{"formula": "AgCuBa2Ge6", "sg": "Amm2, No. 38", "xc": "MACE-MPA-0 (machine-learned potential)", "lowest ω_opt(Γ) (< 0 if imaginary) [cm-1]": 55.48}
{"formula": "Pt2La5Sb", "sg": "I4/mcm, No. 140", "xc": "DFT (r2SCAN)", "DOS at the Fermi level (SOC included) [per eV per atom]": 0.84}
{"formula": "ordered Sn0.5Ge0.5Te", "sg": "Pmc2_1, No. 26", "case": "2D slab, thickness 1 layer", "xc": "rVV10", "energy of cleavage [J m-2]": 0.48}
{"formula": "In2Y6O", "sg": "Fm-3m, No. 225", "xc": "DFT (r2SCAN)", "cell parameter a [angstrom]": 9.682}
{"formula": "Ba4RbSb3O", "sg": "I4/mcm, No. 140", "xc": "r²SCAN+rVV10 shifted to the HSE06 gap", "theoretical E_onset − Eg [eV]": 0.47, "photon energy at which the direct absorption coefficient reaches 10 μm⁻¹ [eV]": 2.43, "optical absorption coefficient for vertical transitions at a wavelength of 589 nm [per μm]": 2.2, "maximum theoretical PV efficiency for a 0.5-micrometer-thick absorber (direct absorption only) [%]": 19.9}
{"formula": "ZrSc4O", "sg": "P-1, No. 2", "case": "neutral Zr_i defect, 36-atom supercell, elemental reference states", "xc": "PET-OMat-S (machine-learned potential)", "ΔEf [eV]": 2.48}
{"formula": "CrInMnS4", "sg": "Imma, No. 74", "xc": "DFT (r2SCAN)", "shear elastic modulus [GPa]": 33.1, "Young modulus [GPa]": 87.2, "Poisson ratio": 0.32, "volumetric mass density [g/cm³]": 4.10, "modulus of hydrostatic compression [GPa]": 79.3, "universal anisotropic index": 0.48}
{"formula": "ordered ZnSn0.5Si0.5P2", "sg": "I-4, No. 82", "xc": "DFT (r2SCAN)", "in-plane (ab) electron effective mass [m₀]": 0.56, "electron effective mass me* along the c direction [m₀]": 0.39}
{"formula": "Sn3Pd2Ti3", "sg": "P-62m, No. 189", "xc": "DFT (r2SCAN)", "magnetization M [μB per atom]": 0.00}
{"formula": "AlPdCa", "sg": "P4/nmm, No. 129", "xc": "DFT (PBEsol)", "c-axis resistivity–mean free path product [10⁻¹⁶ Ω m²]": 33.45}
{"formula": "NiGa2GeO6", "sg": "C2/c", "case": "at 300 K", "xc": "r²SCAN+U", "3rd-order/2nd-order force ratio in percent for thermal displacements with classical statistics": 14, "four-phonon percentage of the total scattering rate of heat-carrying phonons": 3, "percentage contribution of tunneling to thermal conductivity": 2}
{"formula": "I-42d CaGeN2(101) on Fm-3m Rb2Te(111)", "xc": "r²SCAN+rVV10", "work per unit area to separate the interface into two free surfaces [J m-2]": 0.726, "shortest nearest-neighbor distance across the interface [angstrom]": 2.73, "interface dipole [eV]": 0.349}
{"formula": "WP2Se7", "sg": "C2, No. 5", "xc": "r²SCAN+rVV10", "atomic volume [Å³ per atom]": 27.4}
{"formula": "RhNi2Mo", "sg": "I-4m2, No. 119", "xc": "DFT (r2SCAN)", "nearest-neighbour Mo–Ni distance [angstrom]": 2.58, "nearest-neighbour Ni–Rh distance [angstrom]": 2.58}
{"formula": "ZrAg4S4", "sg": "I-42m, No. 121", "xc": "DFT (r2SCAN)", "frequency ω of the strongest infrared-active mode [cm-1]": 374, "band strength A of the most intense IR absorption [km/mol]": 817, "combined IR intensity of all vibrational modes [km/mol]": 1504, "highest polar LO phonon frequency [cm-1]": 394}
{"formula": "BiCmO3", "sg": "C2/m", "xc": "DFT (r2SCAN)", "electron effective mass m* [m₀]": 0.51}
{"formula": "CoNa2F4", "sg": "Pbam, No. 55", "xc": "r²SCAN+U", "me* (DOS) [m₀]": 24, "electron effective density of states (Nc) at room temperature [per cm³]": 2.9e+21, "energy difference from the first conduction band to the next with the same spin [eV]": 0.92, "hole effective mass mh* [m₀]": 31, "density of states effective mass of holes [m₀]": 17, "effective density of states in the valence band at room temperature [per cm³]": 1.7e+21}
{"formula": "mullite-type Fe4Bi2O9", "xc": "r²SCAN+U", "volumetric mass density [g/cm³]": 6.35, "formation energy with respect to competing phases [meV per atom]": 0, "measured": "density = 6530 kg/m³"}
{"formula": "Ba3InO", "sg": "Pm-3m", "case": "+1% biaxial strain in the (001) plane", "xc": "rSCAN", "average DOS within approximately ±0.2 eV of the Fermi level [states/eV per atom]": 0.944}
{"formula": "KCoRhF6", "sg": "P312", "xc": "r²SCAN+U", "F 2p orbital occupancy per atom": 5.6, "F 2p-band center vs. VBM (occupied states) [eV]": -4.32}
{"formula": "Pt5Mg4Sb4", "sg": "R3m, No. 160", "xc": "DFT (r2SCAN)", "plasma energy ħω_p [eV]": 4.00, "RMS Fermi velocity [×10⁵ m/s]": 5.70, "figure of merit ρ0λ [×10⁻¹⁶ Ω m²]": 18.4, "lowest Drude plasma frequency [eV]": 2.98, "maximum Drude plasma frequency [eV]": 4.42, "ρλ product along the best axis [×10⁻¹⁶ Ω m²]": 15.2}
{"formula": "alpha-boron suboxide", "case": "wavelength: 248, thickness: 2000, diameter: 50, bias: 3, gap: G0W0, bands: semilocal", "xc": "G0W0@r²SCAN, without spin-orbit coupling", "theoretical bandgap of the photodiode absorber [eV]": 3.20}
{"formula": "CaAl2O7B2", "sg": "R-3c, No. 167", "xc": "DFT (r2SCAN)", "∂Pa/∂T at constant strain at room temperature [MPa/K]": -0.10, "b-axis thermal pressure coefficient at room temperature [MPa/K]": -0.10, "thermal pressure coefficient along the c axis at room temperature [MPa/K]": 0.10}
{"formula": "RhMgCa4", "sg": "C2/c, No. 15", "xc": "DFT (r2SCAN)", "plasma energy ħω_p [eV]": 3.04, "RMS Fermi velocity [×10⁵ m/s]": 4.13, "figure of merit ρ0λ [×10⁻¹⁶ Ω m²]": 23.7, "lowest Drude plasma frequency [eV]": 2.92, "maximum Drude plasma frequency [eV]": 3.21, "ρλ product along the best axis [×10⁻¹⁶ Ω m²]": 20.6}